First-principles data

According to PET-OMAD-S (machine-learned potential), WN₂ [Fd3̄m] has a conventional cell volume (24 atoms) of 621.8 Å³. According to GFN1-xTB (tight binding), Ga3AlN4 [Pmc21] has a conventional cell volume of 204.8 Å³, a number of atoms in the cell of 16 and a volume per atom of 12.80 Å³. According to r2SCAN, Mn₂FeBe₃ [Cm] has a conventional cell volume of 122.9 Å³ and a number of atoms in the cell of 12. At the PBE level, Ga₄Al₂AsN₃P₂ [C2] shows a conventional cell volume (Z = 2) of 378.2 Å³.